| Formula | Space group | Functional | net spin moment [μ_B/atom] | expt. |
|---|---|---|---|---|
| YbUSi₂O₇ | C2, no. 5 | r2SCAN+U | 0.18 | - |
| GdTeCl | P4/nmm, no. 129 | DFT-r2SCAN | 2.33 | - |
| Sc2Mn2Fe15 | R-3m | DFT-r2SCAN | 2.34 | - |
| TlPt₂S₃ | P3̄m1, no. 164 | DFT-HSE06 | 0.00 | - |
| Rh₅Pt₇ | P1̄, no. 2 | DFT-r2SCAN | 0.51 | - |
| SrHgSiS₄ | Pnn2, no. 34 | r2SCAN+rVV10 | 0.00 | - |
| Zr2N | R-3m | DFT-r2SCAN | 0.00 | - |
| Co₂MnGe | Fm3̄m, no. 225 | PBE+D3 | 1.25 | saturation moment per atom = 1.28 μB |
| CuZrTe₂ | P2₁/m, no. 11 | r2SCAN+rVV10 | 0.00 | - |
| Zr₅Sn₂Si | I4/mcm, no. 140 | DFT-r2SCAN | 0.00 | - |
| FeCo₄Ga₃ | P4/mmm, no. 123 | SOGGA11 | 0.67 | - |
| GaRhO₄ | P2₁/c, no. 14 | DFT-r2SCAN | 0.00 | - |
| SrGaIrO₆ | P312, no. 149 | DFT-r2SCAN | 0.00 | - |
| AgCuPtO₄ | C2/m, no. 12 | DFT-r2SCAN | 0.00 | - |
| Na₃FeRh₂O₆ | C2/m, no. 12 | r2SCAN+U | 0.00 | - |
| Pt₄NiCu₅ | P4/mmm, no. 123 | TM | 0.05 | - |